Computed values

- La$_{3}$O$_{12}$Sc$_{5}$ (Ia$\bar{3}$d), calculated at 300 K: DFT (r2SCAN) median free path (heat carriers) 79 nm, median speed (heat carriers) 3.3 km/s, median lifetime (heat carriers) 20 ps
- Ba$_{3}$IrO$_{6}$Sc (R$\bar{3}$c), calculated at 600 K: DFT (r2SCAN) median free path (heat carriers) 14 nm, median speed (heat carriers) 2.6 km/s, median lifetime (heat carriers) 5.7 ps
- BeO$_{4}$Zn$_{3}$ (Pmn2$_{1}$), calculated at 600 K: DFT (r2SCAN) median free path (heat carriers) 49 nm, median speed (heat carriers) 3.1 km/s, median lifetime (heat carriers) 14 ps